{"compound": "Ca₃Mg₃N₄", "space_group": "P2/m, No. 10", "method": "PET-OMat-S (machine-learned potential)", "unit-cell volume (10 atoms) [Å³]": 161.8}
{"compound": "Fe₃Ga", "space_group": "Immm, No. 71", "method": "DFT-HSE06", "unit cell volume [Å³]": 104.1, "number of atoms in the cell": 8}
{"compound": "BaCaZr2O6", "space_group": "I-42m", "method": "DFT (LDA)", "conventional cell volume [Å³]": 268.9, "number of atoms in the cell": 20, "volume per atom [Å³]": 13.45}
{"compound": "Ge₂Rh₃Zr", "space_group": "Pmc2₁, No. 26", "method": "DFT-r2SCAN", "unit cell volume (12 atoms) [Å³]": 187.1}
{"compound": "CNTiZr", "space_group": "R3m, No. 160", "method": "r²SCAN+SOC", "volume of the unit cell (hexagonal axes) [Å³]": 134.5, "number of formula units Z": 3}
{"compound": "AlGaLi₂O₄", "space_group": "C2/m, No. 12", "method": "revPBE+D3(BJ)", "unit cell volume [Å³]": 133.4, "number of atoms in the cell": 16, "volume per atom [Å³]": 8.340}
{"compound": "FHfKO₂", "space_group": "P4/mmm, No. 123", "method": "DFT-HSE06", "unit-cell volume (5 atoms) [Å³]": 71.60, "volume per atom [Å³]": 14.32}
{"compound": "hcp strontium", "method": "DFT-PBEsol", "unit cell volume (2 atoms) [Å³]": 104.7}